Calculated properties

Within SevenNet-0 (machine-learned potential), beta-CrPO$_{4}$ (remark: not the ground state) is found to have a unit cell volume of 260.0 Å³ and a number of atoms in the cell of 24.
Within LDA, the lead ruthenium tin oxide PbRu$_{2}$SnO$_{6}$ (P4/mmm, #123) (remark: doubtful: the cell isn't fully relaxed) is found to have a conventional cell volume of 118.6 Å³ and a number of formula units Z of 1.
Within r²SCAN, ZrCuSiAs (P4/nmm) is found to have a unit cell volume of 129.4 Å³, a number of formula units Z of 2 and a volume per atom of 16.17 Å³.
MgY$_{2}$Ag intermetallic (I$\bar{4}$m2, #119) was studied in r²SCAN, where its volume of the unit cell (Z = 8) equals 826.2 Å³.
Within PBEsol, the niobium technetium carbide Nb$_{2}$Tc$_{2}$C$_{3}$ (C2/m, #12) is found to have a unit cell volume (14 atoms) of 163.5 Å³.
the tin platinum selenide SnPt$_{3}$Se$_{8}$ (C2/m, #12) was studied in rVV10, where its volume of the conventional unit cell equals 552.5 Å³ and its number of atoms in the cell equals 24.
Within r²SCAN+rVV10, the indium gallium antimonide InGaSb$_{2}$ (I$\bar{4}$2d, #122) is found to have a volume of the unit cell (16 atoms) of 501.9 Å³.
Within r²SCAN, Ca2Ir2Si2B (C2/m) is found to have a volume of the conventional unit cell (14 atoms) of 247.8 Å³ and a volume per atom of 17.70 Å³.